Computed values

Within DFT-r2SCAN, Sc2PdSi3 (Cm) is found to have a V/N of 16.2 Å³/atom.
Mg15BeO16 (P42/nmc) was studied in r2SCAN0, where its V/N equals 13.3 Å³/atom.